Calculated properties

According to r2SCAN, Ca3Ni7B2 [R-3m] has a resistivity times mean free path along worst axis of 50.5 ×10⁻¹⁶ Ω m². According to r2SCAN, BaPd4Pt [Cmmm] has a resistivity times mean free path along worst axis of 16.8 ×10⁻¹⁶ Ω m². According to r2SCAN, VPd6Sn [P4/mmm] has a resistivity times mean free path along worst axis of 36.6 ×10⁻¹⁶ Ω m². According to r2SCAN, α-IrSn4 has a resistivity times mean free path along worst axis of 84.0 ×10⁻¹⁶ Ω m². According to r2SCAN, Ba4Rh3NbO12 [R-3m] has a resistivity times mean free path along worst axis of 956 ×10⁻¹⁶ Ω m². According to r2SCAN, Y2AlSnC [P4/mmm] has a resistivity times mean free path along worst axis of 21.5 ×10⁻¹⁶ Ω m². According to r2SCAN, ScHfGa3 [Cmcm] has a resistivity times mean free path along worst axis of 28.8 ×10⁻¹⁶ Ω m². According to r2SCAN, BaZn5 [Cmcm] has a resistivity times mean free path along worst axis of 25.8 ×10⁻¹⁶ Ω m².